Computed values

formula  space group  method  remark  result
MgLa2Sr  P4mm  r²SCAN  -  unit-cell volume (Z = 1) 153.4 Å³
GaBr2  Cm  rev-vdW-DF2  -  unit cell volume 393.4 Å³; number of atoms in the cell 12
SnGe4S3Te2  R3m  PBEsol  -  unit cell volume (hexagonal axes) 685.4 Å³; number of formula units Z 3
Ca2NCl  P-3m1  LAK  -  unit cell volume (4 atoms) 77.75 Å³
Ga3Fe  P4_2/mnm  r2SCAN+rVV10  -  volume of the unit cell (16 atoms) 245.8 Å³
Cs3TaSe4  I-42m  PET-OMAD-S (machine-learned potential)  -  volume of the unit cell 782.7 Å³; number of atoms in the cell 16
ScNiGa  Imma  HISS  -  unit-cell volume 180.0 Å³; number of formula units Z 4
TlMoOCl4  C2  r2SCAN+rVV10  -  unit cell volume (Z = 2) 328.2 Å³
GaLiTe2  R32  r2SCAN+rVV10  -  cell volume (hexagonal axes, 36 atoms) 1349 Å³; volume per atom 37.47 Å³
SnBaS2  P2_1/c  PBE+D3  -  volume of the unit cell (Z = 4) 473.5 Å³; volume per atom 29.59 Å³
ZrHf2N  Cmmm  HSE06  -  unit cell volume (8 atoms) 141.7 Å³
PbHgLu  P6_3/mmc  PBEsol  doubtful: the cell's symmetry or starting geometry may have kept it from a lower structure  volume of the conventional unit cell (6 atoms) 147.6 Å³; volume per atom 24.60 Å³
Hf2N2S  Immm  r²SCAN  -  unit-cell volume 164.4 Å³; number of formula units Z 2
NaAlAsI  Fmmm  MACE-MPA-0+D3(BJ) (machine-learned potential)  -  unit cell volume 827.1 Å³; number of formula units Z 8
Sc2Ca3O6  I4/mmm  rigid-ion Morse (force field)  -  unit cell volume 309.4 Å³; number of formula units Z 2
CrMo3N4  P2/m  PBE  -  unit cell volume 77.10 Å³; number of atoms in the cell 8